Computed values

compound & symmetry & functional & remark & result \\
\hline
TiNbRu2 & P4/mmm & MACE-MPA-0 (machine-learned potential) & without LO-TO splitting & maximum zone-center phonon frequency (no LO-TO splitting) 279 cm-1 \\
monoclinic TlSbO$_{2}$ & P2/c & r²SCAN+rVV10 & - & density 7.59 g/cc; cohesive energy 3.93 eV/atom \\